| Crystal | Symmetry | Case | Functional | Result |
|---|---|---|---|---|
| Hf2Co12P7 | P-6 | - | r²SCAN | bulk modulus 236 GPa |
| K3VO4·7H2O | P21 | - | r²SCAN | electrons per atom (filled shells, K 3p) 6.0; band centre from the valence band top (filled shells, K 3p) -11.17 eV; electrons per atom (filled shells, V 3d) 3.0; band centre from the valence band top (filled shells, V 3d) -2.21 eV; electrons per atom (filled shells, O 2p) 5.0; band centre from the valence band top (filled shells, O 2p) -2.49 eV |
| ZrSeS2 | P21/m | at 600 K | r2SCAN+rVV10 | median free path (heat carriers) 31 nm; median speed (heat carriers) 2.6 km/s; median lifetime (heat carriers) 11 ps |
| Cu11Mg2BeInSn5Te20 | I-4 | - | r2SCAN+rVV10 | volume 28.6 Å³ per atom |